r2SCAN run on Sr4Ta2O9 (space group P63/m) finished: hole eff. mass (ab plane) = 5.6 m_e, hole effective mass along [001] = 13 m_e
r2SCAN run on Zr3NbPd12 (space group P4/mmm) finished: V/N = 15.8 Å3/atom
r2SCAN run on K2TiTeO6 (space group No. 225) (remark: doubtful: two programs disagree under PBEsol) finished: total (electronic + ionic) dielectric constant = 37.9
r2SCAN run on La2Zr2O7 (space group No. 12) finished: vibrational free energy at 50 K = 57 meV atom⁻¹, vibrational free energy at 100 K = 55 meV atom⁻¹, vibrational free energy at 200 K = 43 meV atom⁻¹, vibrational free energy at 298 K = 22 meV atom⁻¹, vibrational free energy at 600 K = -78 meV atom⁻¹, vibrational free energy at 1000 K = -267 meV atom⁻¹
r2SCAN run on TiCoSi (space group P-62m) finished: G = 100 GPa, Young's modulus (Y) = 254 GPa, ν = 0.27, density = 5.81 g cm⁻³, bulk modulus under hydrostatic loading = 181 GPa, universal anisotropy index A^U = 0.89
r2SCAN + spin-orbit coupling run on Al(NH3)2Br3 (space group C2/m) finished: spin-orbit-induced spin splitting in the valence band = 0.00 meV, valence-band spin-splitting coefficient α = 0.00 eV Å, magnitude of the conduction-band spin splitting = 0.00 meV, k-linear conduction-band spin-splitting coefficient = 0.00 eV Å
r2SCAN run on amorphous Si3N4, Tl on Si's site, mean over sites, Fermi level at the valence band's top, against hcp Tl and Si (remark: the same calculation in HSE06 failed its lab check in oxides; a learned potential made the glass) finished: E_form for charge state 0 = 6.82 eV, E_form for charge state -1 = 7.05 eV, E_form for charge state -2 = 9.55 eV, E_form for charge state -3 = 11.77 eV
r2SCAN run on Ba4Nb2O9 (space group No. 176) finished: hole eff. mass (ab plane) = 6.2 m_e, hole effective mass along [001] = 7.6 m_e